Computed values

scheelite-type RbIO$_4$ was studied in r²SCAN, where its lattice vibrational free energy at 50 K equals 58 meV/atom, its lattice vibrational free energy at 100 K equals 54 meV/atom, its lattice vibrational free energy at 200 K equals 36 meV/atom, its lattice vibrational free energy at 298 K equals 9 meV/atom, its lattice vibrational free energy at 600 K equals -109 meV/atom and its lattice vibrational free energy at 1000 K equals -321 meV/atom.

LBO (LiB$_3$O$_5$) was studied in B3LYP, where its formation energy equals -2.65 eV atom⁻¹. When it is measured, the formation enthalpy is -1113.7 kcal/mol for Li2B6O10 (polycrystal, 298 K, solution calorimetry).

monoclinic ScGa$_3$O$_6$ (P2/m, #10) was studied in r²SCAN, where its ρ$_{calc}$ equals 5.22 g/cc, its formation energy with respect to competing phases equals 6 meV/atom and its cohesive energy of the solid equals 5.48 eV atom⁻¹.

trigonal Ca$_2$CdSe$_3$ (P3m1, #156) was studied in r2SCAN+rVV10, where its ρ$_{calc}$ equals 3.65 g/cc, its formation energy with respect to competing phases equals 259 meV/atom and its cohesive energy of the solid equals 3.85 eV atom⁻¹.

Within r2SCAN with HSE06 band edges, Se replacing P in orthorhombic ZnSnP$_{14}$ (Pnma, #62) (8d site (0.14, 0.05, 0.12)) is found to have a donor level (+1/0) above E$_v$ of 1.33 eV, a donor level (+1/0) below E$_c$ of 0.56 eV, an acceptor level (0/-1) above E$_v$ of 1.38 eV and an acceptor level (0/-1) below E$_c$ of 0.51 eV.

Within r²SCAN, TaCr2C (Cmmm) (remark: without LO-TO splitting) is found to have a highest phonon wavenumber at q = 0 (without LO–TO splitting) of 719 cm⁻¹.

Within r2SCAN with HSE06 band edges, a Si monovacancy in tetragonal MgCdSi$_2$As$_4$ (I$\bar{4}$, #82) (2d (0, 0.5, 0.75), growth limit minimizing the defect's ΔH$_f$) (remark: further charges may be stable) is found to have a formation energy (charge +3, Fermi level at VBM) of 1.92 eV, a formation energy (charge +2, Fermi level at VBM) of 1.18 eV, a formation energy (charge +1, Fermi level at VBM) of 1.70 eV, a formation energy (charge 0, Fermi level at VBM) of 2.23 eV, a formation energy (charge -1, Fermi level at VBM) of 3.65 eV and a formation energy (charge -2, Fermi level at VBM) of 4.93 eV.

monoclinic BaSO$_3$ (Pm, #6) was studied in r2SCAN shifted to the HSE06 gap, where its zero-frequency electronic refractive index equals 1.73, its high-frequency dielectric constant equals 3.01, its 589 nm refractive index equals 1.76, its Δn(λ → ∞) equals 0.049, its 589 nm birefringence equals 0.052 and its Abbe number equals 51.

Within a hydrogen-like model (on r2SCAN+rVV10's band mass), Zn replacing Bi in monoclinic BiSb$_7$Te$_{12}$ (C2/m, #12) (remark: a hydrogen-like estimate) is found to have an energy of the defect's acceptor level (E$_{VBM}$ = 0) of 0.00 eV and an ionization energy of the deepest defect level, measured from the nearer band edge of 0.00 eV.

Within r²SCAN, Li2ZnI4 (Cmmm) is found to have a lowest Γ-point phonon frequency excluding acoustic modes (imaginary reported as negative) of 32.90 cm⁻¹, a mean electronic dielectric constant ε$_∞$ of 4.289 and a directionally averaged long-wavelength refractive index of 2.071.

Within GGA-PBEsol, trigonal MgCd$_2$SeTe$_2$ (P3m1, #156) is found to have a computed largest spacing between adjacent energy levels near the Fermi level of 0.537 eV and a computed E$_{gap}$ (HOMO-LUMO) of 0.537 eV.

tetragonal CsRb$_2$GeF$_7$ (P4/mbm, #127) was studied in r2SCAN shifted to the HSE06 gap, where its refractive index perpendicular to the c axis at 589 nm equals 1.46 and its index of refraction for c-polarized light (589 nm) equals 1.47.

MnTcBr6 (P-31m) was studied in r2SCAN+U+rVV10, where its distance to the convex hull equals 29 meV/atom and its ρ$_{calc}$ equals 4.50 g/cc.

Within r2SCAN+rVV10, monoclinic Cs$_2$Pb$_3$Br$_8$ (C2/m, #12) is found to have a distance to the convex hull of 65 meV/atom, a cohesive energy of the solid of 3.08 eV atom⁻¹, a ρ$_{calc}$ of 4.53 g/cc and a formation energy with SOC of -1.270 eV atom⁻¹.

N on O's site next to interstitial F in monoclinic ZrO2 (P21/c) was studied in PBE0 (remark: N_O–F_i(+6) can rearrange into a lower defect; the host may rearrange around N_O–F_i(+6); N_O–F_i(+6) may not be converged; N_O–F_i(+4) can rearrange into a lower defect; the host may rearrange around N_O–F_i(+4); N_O–F_i can rearrange into a lower defect), where its transition level (+6/+4) above E$_v$ equals 0.93 eV.

Within r²SCAN, trigonal HfZr$_3$Pb$_2$C$_2$ (P3m1, #156) is found to have a first-neighbor distance r(Hf–C) of 2.28 Å, a first-neighbor distance r(Zr–C) of 2.31 Å, a first-neighbor distance r(Hf–Pb) of 3.15 Å and a first-neighbor distance r(Zr–Pb) of 3.17 Å.